Formula, Space group, Functional, Remark, Magnetic moment [μB per formula unit]
La3Pd3Bi4, I-43d, r2SCAN+rVV10, -, 0.00
FePd6Sb, #123, LDA (VWN), other calculations of this phase find no net moment, 4.46
Rb2AlHF4, #123, r²SCAN, -, 0.00
BaLaSi2, #63, r²SCAN, -, 0.00
AsTeCl, #158, r2SCAN+rVV10, -, 0.00
LiAgGe2Te3, Cm, r²SCAN, -, 0.00
Nowotny chimney-ladder Mn15Si26, -, optB88-vdW, -, 0.58
AcTc4Si2, #65, GGA-PBE, -, 0.00
CeAs5, P21/m, r²SCAN, other calculations of this phase find no net moment, 0.83
WCo2, #227, rVV10, doubtful: the result may owe much to the strain of another method's geometry, 0.09
Sc4Zr3O12 (scandium zirconate), #146, HSE, -, 0.00
Ti2Co2GeTe, #122, r²SCAN, -, 0.00
Fe2Co2MnO8, #20, PBE+U, another spin order may be lower, 5.00
Zr4CN3, #166, r²SCAN, -, 0.00
Zn2SiO4 (zinc silicate), #148, HSE, -, 0.00
K2Zn13S14, P-4m2, r²SCAN, -, 0.00
CuVO3, Im-3, r²SCAN, -, 0.00
NiAs-type scandium monotelluride, -, GGA-PBE, -, 0.00
LiBaTiF6, C2/c, r2SCAN+U, -, 1.00
RhSnTe2, #166, BEEF-vdW, -, 0.00
Na2BeSi5O12, #5, r²SCAN, -, 0.00
Ti2WO6, #8, r2SCAN+U, -, 0.00
tetragonal SrCuO2, -, GGA-PBE, -, 0.00
TiFe3N, #221, LDA, -, 0.48